Computed values

Q: What does DFT (r2SCAN) give for CdBr2 [P63mc]?
A: The electronic permittivity by r2SCAN is 3.85.

Task: estimate the DFT (r2SCAN) result for Li$_{2}$YReO$_{6}$ [R3, rhombohedral].
Answer: electronic permittivity by r2SCAN 4.80